[vdW-DF-cx] VNbTi2Ta4B8 (C2/m): calculated band gap = 0.00 eV
[revPBE] W3Nb2C2N3 (Pm), biaxially strained by +3% in the (010) plane: calculated band gap = 0.00 eV
[r²SCAN+D4] NO3Cl (P212121): volumetric mass density = 2.05 g cm⁻³, energy above the convex hull of competing phases = 53 meV per atom
[r2SCAN meta-GGA] U4PuN5 (Cm): heat of formation = -1.51 eV per atom
[r2SCAN meta-GGA] CuY2LiGe2 (P-6m2): V/N = 19.4 Å³ per atom
[r2SCAN meta-GGA] FeK2H7 (Imm2), non-spin-polarized: volumetric mass density = 1.73 g cm⁻³, cohesive energy of the solid = 2.32 eV per atom, DOS(EF) = 1.736 per eV per atom
[DFT (PBEsol)] Hg2SeTe (P-4m2): V/N = 31.8 Å³ per atom
[EAM (force field)] NiPtCu5Fe (Amm2): compression modulus = 137 GPa
[revPBE] TiBr2 (Fm-3m): largest local magnetic moment (spin contribution) = 1.496 Bohr magnetons
[r²SCAN+rVV10] RbBeP (P21/m): V/N = 25.6 Å³ per atom
[DFT-LDA] InScYN3 (P3m1) (remark: doubtful): harmonic average of the effective mass of holes over crystal directions = 0.538 m0
[the Bethe-Salpeter equation (on r²SCAN's bands)] Be2Rb2O3 (C2/c), gap: G0W0: S1 exciton binding energy (BSE) = 1.072 eV, E(first bright exciton) − E(S1) = 315 meV, splitting between the lowest singlet and the first non-dark singlet = 315 meV, total oscillator strength f_tot of the first bright exciton = 0.40 per nm³, lowest bright exciton oscillator strength for optimally polarised light = 1.2 per nm³, E(S1) − E(T1) = 78.4 meV
[r2SCAN meta-GGA] Ti2SnSb3 (Cmcm): magnetic moment = 0.00 μB per atom
[HSE06+D3] HIO3 (P212121): calculated band gap = 4.63 eV
[HSE06 hybrid DFT] Cs4NiPtSb4 (C2/m): calculated smallest direct gap = 1.46 eV
[r²SCAN+U] Al3BO6 (P-1): volumetric mass density = 3.62 g cm⁻³